DFT results

HSE06 hybrid DFT predicts that SrPdTeO6 in P312 has a calculated band-gap energy of 3.43 eV.
r2SCAN meta-GGA predicts that Hf2Ni2AlBi in I-42d has an E_hull of 4 meV/atom, an energy of cohesion of 5.18 eV per atom, a density of 10.64 g cm⁻³ and a formation energy with SOC of -0.508 eV per atom.
r2SCAN meta-GGA predicts that YFeRhSi2 in I-4m2 has an electric field gradient Vzz at Y of -4.37 ×10²¹ V/m², an Y quadrupolar asymmetry parameter ηQ of 0.01, an electric field gradient Vzz at Fe of 2.19 ×10²¹ V/m², a Fe quadrupolar asymmetry parameter ηQ of 0.01, an electric field gradient Vzz at Rh of 2.06 ×10²¹ V/m² and a Rh quadrupolar asymmetry parameter ηQ of 0.14.
r2SCAN meta-GGA predicts that CaNi5Si2 in I4/mmm has a mean atomic volume of 12.4 Å³/atom.
r2SCAN meta-GGA gives La4ZnGaN in Cmcm an ε2 at 3 eV excluding the intraband (Drude) term of 9.1 and an ε2 at 5 eV excluding the intraband (Drude) term of 5.7.
r2SCAN meta-GGA gives MgZnSn in P63mc an unscreened Drude plasma energy of 4.23 eV, a minimum Drude plasma frequency over polarization directions of 4.17 eV, an energy of the lowest plasmon mode of 12.90 eV, a solar absorptance of an opaque sample of 39 %, a daylight transmission at 10 nm thickness of 6 % and a width of the photon-energy range with hyperbolic dispersion of 0.00 eV.
r²SCAN+rVV10 gives AgReCl6 in C2/m a mean atomic volume of 24.3 Å³/atom.
r2SCAN meta-GGA predicts that SrAu4Al8Si(100) in P4mm (SrAu2Al4-terminated, with Au2Al4Si beneath) has a work function φ of 4.01 eV.
r2SCAN meta-GGA gives HfIr3Al2 in P4/mmm an ε2 at 0.5 eV excluding the intraband (Drude) term of 20, an ε2 at 0.75 eV excluding the intraband (Drude) term of 12, an ε2 at 1 eV excluding the intraband (Drude) term of 6.4, an ε2 at 1.25 eV excluding the intraband (Drude) term of 5.2, an ε2 at 1.5 eV excluding the intraband (Drude) term of 6.9 and an ε2 at 2 eV excluding the intraband (Drude) term of 15.
r²SCAN+U predicts that CaMnO3 in R-3 has a modulus of the manganese nuclear quadrupole coupling e²Qq/h of 11.9 MHz, a highest-frequency Mn NQR line of 3.57 MHz, an electric field gradient Vzz at O of -6.42 ×10²¹ V/m², an O quadrupolar asymmetry parameter ηQ of 0.69, a modulus of the oxygen nuclear quadrupole coupling e²Qq/h of 3.97 MHz and a highest-frequency O NQR line of 1.11 MHz.
HSE06 + SOC gives Ag4HgGe2S7 in Cc a σ/τ in the direction of maximum conductivity at zero doping and T = 900 K of 0.00040 ×10¹⁸ per Ω m s, an undoped electrical conductivity normalised by relaxation time τ (second principal axis, 900 K) of 0.00031 ×10¹⁸ per Ω m s and a relaxation-time-normalized conductivity at 900 K (undoped, third-highest principal value) of 0.00031 ×10¹⁸ per Ω m s.
r²SCAN+rVV10 gives Nd4N2Te3 in Pnma a bulk modulus K of 57 GPa.
r²SCAN + SOC predicts that C8H10O3 in P-1 has a spin splitting of the valence band of 0.00 meV, a spin-splitting coefficient αVB of 0.00 eV Å, a conduction band spin-splitting energy of 0.00 meV and a coefficient α of the linear-in-k spin splitting in the conduction band of 0.00 eV Å.
r2SCAN meta-GGA gives ScHf4P5 in R-3m a DOS at EF with SOC of 0.35 per eV per atom and a cohesive energy with SOC of 5.95 eV per atom.
r2SCAN meta-GGA predicts that the neutral Mn vacancy in TaMnGe in P-62m (Mn-rich limit) has a formation energy before geometry optimization of 1.60 eV and a change in total magnetic moment of 3.3 μB.
r²SCAN+U predicts that Mn3Cr(PO4)4 in Pm has a site-resolved magnetic moment (Cr) of -2.39 μB.